Calculated properties

melt-quenched amorphous In₂O₃-SnO₂ (molar ratio 41.8:58.2) by r2SCAN with HSE06's shift (remark: a learned potential made the glass) => index of refraction at 633 nm 2.112
amorphous Zn62Ga38 oxide by r2SCAN with HSE06's shift (remark: a learned potential made the glass) => index of refraction at 633 nm 1.965
melt-quenched amorphous Ga₂O₃–SiO₂ (65.3 mol% Ga₂O₃, 34.7 mol% SiO₂) by r2SCAN with HSE06's shift (remark: a learned potential made the glass) => index of refraction at 633 nm 1.764
amorphous Zn72Si28 oxide by r2SCAN with HSE06's shift (remark: a learned potential made the glass) => index of refraction at 633 nm 1.797
melt-quenched amorphous ZnO–Ga₂O₃ (87.6 mol% ZnO, 12.4 mol% Ga₂O₃) by r2SCAN with HSE06's shift (remark: a learned potential made the glass) => index of refraction at 633 nm 1.995
melt-quenched amorphous ZnO–MgO–SnO₂ (64 mol% ZnO, 30 mol% MgO, 6 mol% SnO₂) by r2SCAN with HSE06's shift (remark: a learned potential made the glass) => index of refraction at 633 nm 1.958
melt-quenched amorphous SnO₂-ZnO-In₂O₃ (molar ratio 41.2:41.2:17.6) by r2SCAN with HSE06's shift (remark: a learned potential made the glass) => index of refraction at 633 nm 2.090
melt-quenched amorphous H₂₉Si₇₁ (mass density 2.056 g cm⁻³) by r2SCAN with HSE06's shift (remark: a learned potential made the glass; this method failed a lab check: refractive index) => index of refraction at 633 nm 3.535
melt-quenched amorphous In₂O₃–GeO₂–ZnO–HfO₂ (39.9 mol% In₂O₃, 36.4 mol% GeO₂, 16.8 mol% ZnO, 7 mol% HfO₂) by r2SCAN with HSE06's shift (remark: a learned potential made the glass) => index of refraction at 633 nm 2.011
amorphous Sn66Zn27Hf7 oxide by r2SCAN with HSE06's shift (remark: a learned potential made the glass) => index of refraction at 633 nm 2.073
melt-quenched amorphous ZnO–SnO₂–Ga₂O₃ (55.9 mol% ZnO, 32.4 mol% SnO₂, 11.7 mol% Ga₂O₃) by r2SCAN with HSE06's shift (remark: a learned potential made the glass) => index of refraction at 633 nm 2.016
amorphous Zn64Sn26Ga10 oxide by r2SCAN with HSE06's shift (remark: a learned potential made the glass) => index of refraction at 633 nm 2.049
melt-quenched amorphous ZnO–In₂O₃–Ga₂O₃–SnO₂ (76.8 mol% ZnO, 7.9 mol% In₂O₃, 5.1 mol% Ga₂O₃, 10.2 mol% SnO₂) by r2SCAN with HSE06's shift (remark: a learned potential made the glass) => index of refraction at 633 nm 2.082